| Crystal | Symmetry | Method | Distance to the convex hull [meV per atom] | Cohesive energy per atom [eV atom⁻¹] | DOS at E$_F$ [per eV per atom] | γ$_{band}$ [mJ/(mol K²)] | D$_{calc}$ [g/cm³] | Formation enthalpy with spin-orbit coupling [eV atom⁻¹] |
|---|---|---|---|---|---|---|---|---|
| In$_4$TaTi$_5$ | P4/mmm, tetragonal | r2SCAN meta-GGA | 43 | 4.28 | 0.64 | 15.1 | 7.69 | -0.193 |